First-principles data

TaPtTe5 [Cmcm, orthorhombic]; r2SCAN + spin-orbit coupling (remark: The undoped crystal's own electrons and holes change the coefficient by 10 μV/K or more up to 10²¹ per cm³ at 300 K, up to 10²¹ at 600 K and up to 10²¹ at 900 K, and the second set's often at heavier doping and lower temperature too. Those values, of which some even have their sign reversed, hang on the overlap, and on giving electrons and holes the same relaxation time. r2SCAN can close a real gap); intrinsic Seebeck coefficient at 300 K 4 μV/K; intrinsic Seebeck coefficient at 600 K 7 μV/K; intrinsic Seebeck coefficient at 900 K 9 μV/K
KCeP2S6 [P21/c, monoclinic]; r2SCAN meta-GGA; 3p orbital population per K atom (occupied states) 6.0; DOS-weighted average of E − E_VBM over occupied K 3p states -13.47 eV; 5d orbital population per Ce atom (occupied states) 1.6; 4f orbital population per Ce atom (occupied states) 1.2; DOS-weighted average of E − E_VBM over occupied Ce 4f states -0.17 eV; 3p orbital population per P atom (occupied states) 2.9
Sr4Ni [Cmcm, orthorhombic], NM calculation; r2SCAN+rVV10; atomic volume 43 A^3/atom
BaMoSbO6 [P312, trigonal]; r2SCAN+U and HSE06; k²_max (thickness-shear mode) 0.0 %; maximum clamped-film piezoelectric constant e31,f 0.09 C/m2; maximum energy harvesting figure of merit 0.07 GPa
Ca3Ga2P4 [C2/c], P on Ga's site, in the growth that favours it most; r2SCAN with HSE06 band edges (remark: further charges may be stable); energy of defect formation with the Fermi level at the gap centre 1.86 eV
SrPdZnGa2 [I-4m2]; r2SCAN meta-GGA; mean Bader effective charge QB of Sr 1.40 e; mean Bader effective charge QB of Pd -0.84 e; mean Bader effective charge QB of Zn -0.15 e; mean Bader effective charge QB of Ga -0.21 e
C12H8Cl2N4Ni [Fdd2]; r2SCAN+rVV10; net spin moment 0.1 μB per atom
Sc4GeSe3 [Cmmm, orthorhombic]; r2SCAN meta-GGA; shear modulus G 54.8 GPa; Young's modulus 135 GPa; Poisson ratio 0.23; theoretical density 4.92 g cm⁻³; modulus of hydrostatic compression 83.6 GPa; universal elastic anisotropy index 0.52
monoclinic Sm2MoO6, T/K = 300; r2SCAN meta-GGA; phonon thermal conductivity in the a direction inside one 100 nm grain 2.1 W/(m K); b-axis lattice thermal conductivity of a single 100 nm grain 1.9 W/(m K); intragrain lattice thermal conductivity along c for a grain size of 100 nm 2.6 W/(m K)
Y2IrB6 [Pbam]; r2SCAN meta-GGA; 450 nm reflectance 40 %; 550 nm reflectance 42 %; 633 nm reflectance 43 %; 650 nm reflectance 43 %
Ni2RhS4 [P-1]; r2SCAN meta-GGA; EFG Vzz (Ni) -5.85 ×10²¹ V/m²; EFG asymmetry (Ni) 0.26; magnitude of the Ni quadrupole coupling constant 22.9 MHz; max. NQR freq. (Ni) 11.6 MHz; EFG Vzz (Rh) -2.19 ×10²¹ V/m²; EFG asymmetry (Rh) 0.63
dolomite-type BaTi(BO3)2, Sm replacing Ba; r2SCAN with HSE06 band edges (remark: further charges may be stable; The perfect crystal gains by a distortion that a defect or a carrier set off in another calculation, so it is probably unstable at 0 K, and these numbers are for the undistorted form); number of unpaired non-4f electrons (q = +1) 0.00; number of unpaired non-4f electrons (q = 0) 1
C11H13N5 [P-1]; HSE06 hybrid DFT; calculated min. direct gap 5.26 eV; calculated SOC-corrected band gap 5.24 eV
C17H17ClN2O2 [Pc, monoclinic]; r2SCAN+rVV10; 2p orbital population per N atom (occupied states) 3.3; DOS-weighted average of E − E_VBM over occupied N 2p states -4.12 eV; 3p orbital population per Cl atom (occupied states) 5.1; DOS-weighted average of E − E_VBM over occupied Cl 3p states -3.71 eV
monoclinic AlNbO4 [C2/m], Al 2p core level, reference: aluminium, in space group 225; r2SCAN meta-GGA; binding energy relative to the valence band maximum 71.60 eV; binding energy shift ΔEB -1.10 eV; core-level shift excluding final-state screening -3.28 eV; screening contribution to ΔEB 2.18 eV
LaPSe3 [P21/m, monoclinic]; r2SCANh; static dielectric constant κ 20
VO2F [Cc, monoclinic]; r2SCAN meta-GGA; ratio of bulk to shear moduli (K/G) 0.69; longitudinal sound velocity 4.97 km/s; shear sound velocity 3.50 km/s; Debye-averaged speed of sound 3.80 km/s; Debye characteristic temperature 491 K; lower limit of lattice thermal conductivity 1.3 W/(m K)
Rb2MnPu2Se6 [C2/m, monoclinic]; r2SCAN+rVV10; avg. Bader vol. (Rb) 29.2 Å³; avg. Bader vol. (Mn) 12.7 Å³; avg. Bader vol. (Pu) 20.1 Å³; avg. Bader vol. (Se) 36.6 Å³
La4CuZn3 [P4/mmm, tetragonal]; r2SCAN meta-GGA; avg. Bader vol. (La) 25.3 Å³; avg. Bader vol. (Cu) 25.4 Å³; avg. Bader vol. (Zn) 26.8 Å³
La3Ag2Al4 [C2/m, monoclinic]; r2SCAN meta-GGA; electronic density of states at the Fermi level N(EF) 0.60 per eV per atom
Co17Ni12 [I-43m, cubic]; r2SCAN meta-GGA; calculated band-gap energy 0.0 eV
Ti3Zn [Pm-3n, cubic]; r2SCAN meta-GGA; electronic density of states at the Fermi level N(EF) 0.94 per eV per atom
CaCo2O4 [Pnma]; r2SCAN meta-GGA; maximum directional lattice thermal conductivity at 300 K from the Boltzmann transport equation with r2SCAN 49.51 W/(m K); r2SCAN isotope effect P = (κ_pure − κ_nat)/κ_nat on the lattice thermal conductivity at 300 K 1.36 %
Sr2ZnN2 [I4/mmm, tetragonal]; HSE06 + spin-orbit coupling; undoped Seebeck coefficient α at 900 K (scattering rate ∝ DOS) -837 μV/K
Ba2SrIn2As4 [C2/m, monoclinic]; r2SCAN + spin-orbit coupling (remark: The undoped crystal's own electrons and holes change the coefficient by 10 μV/K or more up to 10¹⁸ per cm³ at 600 K and up to 10¹⁹ at 900 K, and the second set's often at heavier doping and lower temperature too. Those values, of which some even have their sign reversed, hang on the gap, and on giving electrons and holes the same relaxation time. r2SCAN usually makes a gap too narrow. HSE06 gives these bands a gap of 0.73 eV); intrinsic S at T = 300 K along the principal axis with the smallest σ 86 μV/K; intrinsic S at T = 600 K along the principal axis with the smallest σ 64 μV/K; intrinsic S at T = 900 K along the principal axis with the smallest σ 46 μV/K
PbHCl3 [P-1]; r2SCAN+rVV10; hole effective mass mh* at 2° from the (100) normal 1.1 m₀; hole mass mh at 8° off the b-axis 2.3 m₀; hole mass 8° off the ab-plane normal 22 m₀
V5Zn2 [I4/mmm, tetragonal]; r2SCAN meta-GGA; elastic modulus c11 207 GPa; elastic modulus c12 103 GPa; elastic modulus c13 97.7 GPa; elastic modulus c33 174 GPa; elastic modulus c44 64.3 GPa; elastic modulus c66 77.3 GPa
GdAu2 [I4/mmm]; r2SCAN meta-GGA; shear modulus G 33.5 GPa; Young's modulus 90.6 GPa; Poisson ratio 0.35; theoretical density 14.2 g cm⁻³; modulus of hydrostatic compression 99.9 GPa; universal elastic anisotropy index 1.0
wurtzite CdTe [P63mc, hexagonal], Te-site vacancy; HSE06 hybrid DFT; charge-state transition level (2+/0) referenced to the VBM 0.99 eV; charge-state transition level (2+/0) under the CBM 0.62 eV
Sc3MoRu4 [R-3m]; r2SCAN meta-GGA; Sc-3d N(EF) per eV per Sc atom 0.15; Mo-4d N(EF) per eV per Mo atom 0.54; Ru-4d N(EF) per eV per Ru atom 0.23
Y2RuIn8 [P4/mmm, tetragonal]; r2SCAN meta-GGA; Y-4d N(EF) per eV per Y atom 0.44; Ru-4d N(EF) per eV per Ru atom 0.62; In-5s N(EF) per eV per In atom 0.052; In-5p N(EF) per eV per In atom 0.21
Sr5Al2Bi [I4/mcm, tetragonal]; r2SCAN meta-GGA; number of electrons per f.u. not assigned to any atom 0.11